compound	space group	system	method	remark	result	experiment
Ti2Co4CuRh	P4/mmm	1 + 1 superlattice	MACE-MPA-0 (machine-learned potential)	-	volume 12 Å³ per atom	-
CsSb	P2$_{1}$2$_{1}$2$_{1}$	-	r²SCAN+rVV10	-	shear modulus 5.2 GPa; Young's modulus 14.0 GPa; Poisson ratio 0.33; density 4.57 g/cm³; hydrostatic bulk modulus 14.0 GPa; universal anisotropy index 1.2	density 4.58 g/cm³ (X-ray)
Rh$_{3}$Zn$_{8}$	C2/m	-	r2SCAN	-	permittivity at 633 nm (ε1) -3.6; permittivity at 633 nm (ε2) 15	-
DyCu2In	Fm-3m	-	r2SCAN	-	plasma frequency 5.09 eV; rms Fermi velocity 7.34 ×10⁵ m/s; resistivity times mean free path 14.6 ×10⁻¹⁶ Ω m²	-
orthorhombic NdMnO$_{3}$	-	-	r²SCAN+U	-	effective density of valence states at 300 K 1.1e+20 per cm³; distance to the next valence band of its spin 0.59 eV; distance to the valence top of the other spin 1.80 eV	-
beta-CdP$_{2}$	-	Cd monovacancy (V$_{Cd}$)	r²SCAN, against HSE06's band edges	-	defect's donor level, below the conduction-band bottom 1.87 eV; defect's acceptor level, above the valence-band top 0.28 eV; defect's deepest level, from the nearer band edge 0.86 eV	-
TaCu$_{2}$Al	P4/mmm	-	r2SCAN	-	density of states within about 0.4 eV of the Fermi level 0.473 states/eV per atom	-
Pt	Fm$\bar{3}$m	-	r2SCAN	-	root mean square Fermi speed 0.48 ×10⁶ m/s; coupling weighted logarithmic mean phonon energy 9.6 meV; coupling weighted root mean square phonon energy 12 meV; lambda times mean square phonon energy 82 meV²; phonon energy below which half of lambda lies 11 meV; highest phonon energy 24 meV	-
ScInSe$_{2}$	R3m	Mg on the Sc site (Mg$_{Sc}$), in the growth that favours it most	r²SCAN+rVV10 with HSE06 band edges	-	formation energy with Fermi level at valence band top (charge 0) 0.26 eV; formation energy with Fermi level at valence band top (charge -1) 0.26 eV	-
Sr$_{2}$SnBi$_{2}$	Immm	-	r²SCAN+rVV10	-	formation energy -0.8 eV per atom	-
Ta$_{5}$V	Cmmm	-	PBEsol	-	density 15.60 g/cm³; energy above competing phases 62 meV/atom; states at Fermi level 1.37 per eV per atom	-
AuGaS$_{2}$	Cc	at 300 K	r2SCAN	-	cubic forces at classical thermal displacements percent of harmonic 19; four phonon percent of heat carrying phonons scattering 24; tunnelling percent of conductivity 2	-
Ra3Mo2O6N2	R-3m	-	r²SCAN shifted to the HSE06 gap	-	refractive index at long wavelengths 2.05; electronic permittivity 4.21; refractive index at 589 nm 2.11; birefringence at long wavelengths 0.213; birefringence at 589 nm 0.244; Abbe number 28	-
BaGa$_{2}$Sb$_{2}$O$_{7}$	C2	-	r²SCAN+rVV10	-	bulk modulus 34 GPa	-
rhombohedral KNa2AsBr6	R3, No. 146	-	r²SCAN+rVV10	-	mean electron effective mass 5.00 electron masses	-
HfOS	P213	electrons	r²SCAN + SOC	-	Seebeck coefficient at 900 K (doping 1e+18 per cm³) -765 μV/K; Seebeck coefficient at 900 K (doping 1e+19 per cm³) -567 μV/K; Seebeck coefficient at 900 K (doping 1e+20 per cm³) -369 μV/K; Seebeck coefficient at 900 K (doping 1e+21 per cm³) -178 μV/K	-
LaW2N3	P4/mmm	-	r2SCAN	-	formation energy -0.9 eV per atom	-
K4NiPd3O8	C2/m	-	r²SCAN+U	-	hole mass (at 11° from the normal to the bc plane) 0.94 m_e; hole mass (along b) 3.6 m_e; hole mass (at 11° from c) 4.9 m_e	-
TiWSn$_{2}$	I4/mmm	-	r2SCAN	-	formation energy 0.1 eV per atom	-
La2NS	R-3m	-	r2SCAN	-	states at the Fermi level 0.40 per eV per atom	-
Ti$_{7}$C$_{4}$Bi$_{3}$	Immm	-	PBEsol	the magnetic order is undecided	net magnetic moment 0.0 μB per atom	-
Rh$_{2}$CuTe	I4/mmm	-	r2SCAN	-	nearest neighbours (Rh–Cu) 2.72 Å; nearest neighbours (Rh–Te) 2.72 Å	-
CuAlCOCl$_{4}$	P$\bar{1}$	+1% uniaxial strain along [100], other dimensions held	ωB97X	doubtful: the cell may not be fully relaxed	theoretical band gap 10.8 eV	-
Tl$_{2}$Co(H$_{2}$P$_{2}$O$_{7}$)$_{2}$·2H$_{2}$O	P$\bar{1}$	-	r²SCAN+U	-	mean Bader charge (Tl) 0.88 e; mean Bader charge (Co) 1.51 e; mean Bader charge (H) 0.66 e; mean Bader charge (P) 3.87 e; mean Bader charge (O) -1.50 e	-